{"compound": "H10N6P2S", "space_group": "P21/c", "system": "vacancy on the H sublattice (V(H)), 4e site (0.47, 0.23, 0.7)", "method": "r2SCAN+rVV10 with HSE06 band edges", "remark": "further charges may be stable", "(1+/1-) level relative to the valence band maximum [eV]": 1.47, "(1+/1-) level's depth below the conduction band minimum [eV]": 4.18}
{"compound": "Be2N3P", "space_group": "Cmc21", "system": "Li-on-Be substitution (Li(Be))", "method": "r2SCAN with HSE06 band edges", "remark": "further charges may be stable", "acceptor ionization energy (0/1-) [eV]": 1.37, "(0/1-) level's depth below the conduction band minimum [eV]": 4.96}
{"compound": "silver hexaselenohypodiphosphate (Ag2PSe3)", "space_group": "P212121", "system": "N-on-Se substitution (N(Se)), Wyckoff site 4a, x = 0.24, y = 0.2, z = 0.79", "method": "r2SCAN with HSE06 band edges", "remark": "further charges may be stable", "acceptor ionization energy (0/1-) [eV]": 0.38, "(0/1-) level's depth below the conduction band minimum [eV]": 1.50}
{"compound": "rutile titanium(IV) oxide", "system": "Si-on-Ti substitution (Si(Ti))", "method": "HSE06", "(2+/0) level relative to the valence band maximum [eV]": 0.60, "(2+/0) level's depth below the conduction band minimum [eV]": 2.81}
{"compound": "2H-MoSe2", "space_group": "P63/mmc", "system": "Mo on Se's site", "method": "r2SCAN+rVV10 with HSE06 band edges", "remark": "The perfect crystal gains by a distortion that a defect or a carrier set off in another calculation, so it is probably unstable at 0 K, and these numbers are for the undistorted form", "(1+/0) level relative to the valence band maximum [eV]": 0.54, "donor ionization energy (1+/0) [eV]": 0.94, "acceptor ionization energy (0/1-) [eV]": 0.93, "(0/1-) level's depth below the conduction band minimum [eV]": 0.55}
{"compound": "tetragonal barium metatitanate", "space_group": "P4mm", "system": "Ti interstitial (Ti(i))", "method": "HSE06", "remark": "By its imaginary polar vibration the perfect crystal would distort at 0 K, and these numbers are for the undistorted form", "(4+/3+) level relative to the valence band maximum [eV]": 2.17, "(4+/3+) level's depth below the conduction band minimum [eV]": 1.18}
{"compound": "h-BN", "space_group": "P63/mmc", "system": "B on N's site next to C on N's site", "method": "PBE0", "(1+/0) level relative to the valence band maximum [eV]": 2.30, "acceptor ionization energy (0/1-) [eV]": 3.41, "(1-/2-) level relative to the valence band maximum [eV]": 5.03}
{"compound": "Ba2GeO4", "space_group": "P21/c", "system": "interstitial H", "method": "DD-RSH-CAM", "(1+/1-) level relative to the valence band maximum [eV]": 5.47, "(1+/1-) level's depth below the conduction band minimum [eV]": 2.09}
{"compound": "alpha-yttrium sulfofluoride", "system": "vacancy on the F sublattice (V(F))", "method": "r2SCAN with HSE06 band edges", "(1+/0) level relative to the valence band maximum [eV]": 2.26, "donor ionization energy (1+/0) [eV]": 0.02}
{"compound": "beta-gallium sesquioxide", "system": "Al-O pair (Al(Ga)–O(i))", "method": "HSE06", "remark": "the host may rearrange around Al_Ga–O_i(+2)", "(2+/1+) level relative to the valence band maximum [eV]": 0.35, "(2+/1+) level's depth below the conduction band minimum [eV]": 3.83}
{"compound": "Hf3ZrO8", "space_group": "P-1", "system": "Zr vacancy", "method": "HSE06", "remark": "further charges may be stable", "(1+/0) level relative to the valence band maximum [eV]": 0.63, "donor ionization energy (1+/0) [eV]": 4.89, "(0/4-) level relative to the valence band maximum [eV]": 2.00, "(0/4-) level's depth below the conduction band minimum [eV]": 3.51}
{"compound": "Ga2GeSe", "space_group": "I-42d", "system": "vacancy on the Ge sublattice (V(Ge))", "method": "r2SCAN with HSE06 band edges", "remark": "further charges may be stable", "(2+/0) level relative to the valence band maximum [eV]": 0.18, "(2+/0) level's depth below the conduction band minimum [eV]": 1.02, "(0/2-) level relative to the valence band maximum [eV]": 0.57, "(0/2-) level's depth below the conduction band minimum [eV]": 0.63}
{"compound": "tin-oxygen glass (33.3 at.% Sn and 66.7 at.% O)", "system": "holes trapped by the film itself, ⟨…⟩ over sites", "method": "r²SCAN", "remark": "the same calculation in HSE06 failed its lab check; a learned potential made the glass", "(2+/1+) level relative to the valence band maximum [eV]": 0.64, "(1+/0) level relative to the valence band maximum [eV]": 0.17, "(2+/0) level relative to the valence band maximum [eV]": 0.40}
{"compound": "tetragonal potassium tetrahydridoborate", "system": "Si-on-B substitution (Si(B))", "method": "DD-RSH-CAM", "(1+/0) level relative to the valence band maximum [eV]": 6.98, "donor ionization energy (1+/0) [eV]": 3.02, "acceptor ionization energy (0/1-) [eV]": 7.29, "(0/1-) level's depth below the conduction band minimum [eV]": 2.71}
{"compound": "F6IrY", "space_group": "R-3", "system": "O-on-F substitution (O(F))", "method": "HSE06", "(1+/0) level relative to the valence band maximum [eV]": 0.33, "donor ionization energy (1+/0) [eV]": 4.16, "acceptor ionization energy (0/1-) [eV]": 2.23, "(0/1-) level's depth below the conduction band minimum [eV]": 2.27}
{"compound": "Al2TeSe2", "space_group": "I41md", "system": "interstitial Se", "method": "HSE06", "(1-/2-) level relative to the valence band maximum [eV]": 2.50, "(1-/2-) level's depth below the conduction band minimum [eV]": 0.79}
{"compound": "polar orthorhombic hafnium(IV) oxide", "space_group": "Pca21", "system": "Mg-Si pair (Mg(Hf)–Si(Hf))", "method": "HSE06", "remark": "the host may rearrange around Mg_Hf–Si_Hf(0)", "(0/2-) level relative to the valence band maximum [eV]": 1.79, "(0/2-) level's depth below the conduction band minimum [eV]": 4.29}
{"compound": "o'-phosphoric anhydride", "space_group": "Pnma", "system": "C-on-O substitution (C(O)), Wyckoff position 8d at (0.13, 0.0, 0.29)", "method": "HSE06", "(2+/1+) level relative to the valence band maximum [eV]": 0.56, "(2+/1+) level's depth below the conduction band minimum [eV]": 6.88, "(1+/0) level relative to the valence band maximum [eV]": 2.85, "donor ionization energy (1+/0) [eV]": 4.59, "acceptor ionization energy (0/1-) [eV]": 4.56, "(0/1-) level's depth below the conduction band minimum [eV]": 2.87}
{"compound": "rock-salt YN", "space_group": "Fm-3m", "system": "O on N's site", "method": "HSE06", "remark": "further charges may be stable", "(1+/0) level relative to the valence band maximum [eV]": 1.10, "donor ionization energy (1+/0) [eV]": 0.00}
{"compound": "Ca(OH)Cl", "space_group": "P63mc", "system": "Cl on O's site", "method": "HSE06", "(1+/1-) level relative to the valence band maximum [eV]": 4.29, "(1+/1-) level's depth below the conduction band minimum [eV]": 2.61}
{"compound": "Al2GaP3", "space_group": "Cc", "system": "Al interstitial (Al(i))", "method": "HSE06", "remark": "further charges may be stable", "(1+/0) level relative to the valence band maximum [eV]": 2.24, "donor ionization energy (1+/0) [eV]": 0.05}
{"compound": "Cd2SeS", "space_group": "P3m1", "system": "S vacancy", "method": "HSE06", "remark": "further charges may be stable", "(2+/0) level relative to the valence band maximum [eV]": 1.10, "(2+/0) level's depth below the conduction band minimum [eV]": 0.63}
{"compound": "ordered MgSe0.75S0.25", "space_group": "Pmn21", "system": "vacancy on the Se sublattice (V(Se)), Wyckoff site 2a, x = 0, y = 0.16, z = 0.62", "method": "DD-RSH-CAM", "remark": "further charges may be stable", "(2+/0) level relative to the valence band maximum [eV]": 2.93, "(2+/0) level's depth below the conduction band minimum [eV]": 1.88, "acceptor ionization energy (0/1-) [eV]": 4.57, "(0/1-) level's depth below the conduction band minimum [eV]": 0.25}
{"compound": "hexagonal lanthanum sesquioxide", "system": "C-on-La substitution (C(La))", "method": "HSE06", "remark": "C_La(-3) can rearrange into a lower defect; C_La can rearrange into a lower defect; the host may rearrange around C_La(-3)", "(1+/3-) level relative to the valence band maximum [eV]": 4.03, "(1+/3-) level's depth below the conduction band minimum [eV]": 1.27}